{"formula": "Cu2SnTe3", "sg": "#9", "case": "ordered Cc structure", "xc": "WC", "remark": "doubtful: it includes the strain energy of another functional's geometry", "ΔE vs. Imm2 order [meV per atom]": 1.296}